Crystal  Symmetry  Functional  Remark  Result
Sr₂MgBiSb  Cmc2₁, #36  r²SCAN shifted to the HSE06 gap with spin–orbit coupling  -  long-wavelength refractive index 3.06; high-frequency dielectric constant 9.39; n at 589 nm 3.88; long-wavelength birefringence 0.013; birefringence (λ = 589 nm) 0.325; direct optical absorption onset E_onset at 1 μm⁻¹ 1.28 eV
Ag(111)/BaMg₂P₂(101̄1), lattice match 4  -  r²SCAN+rVV10 with HSE06 band edges  this method failed a lab check: a barrier's change between two metals on one substrate  n-type SBH 0.515 eV; p-type SBH 1.24 eV
Cu₂Sb on top of β-Ga₂O₃(001)  -  r²SCAN with HSE06 band edges  this method failed its lab check  n-type SBH 1.06 eV; p-type SBH 3.12 eV
Ag₂Bi₂Al₂S₃Cl₈  P6̄2c, #190  r²SCAN+rVV10  -  nearest-neighbour bond length d(Al–Cl) 2.11 Å; nearest-neighbour bond length d(Ag–S) 2.47 Å; nearest-neighbour bond length d(Bi–S) 2.63 Å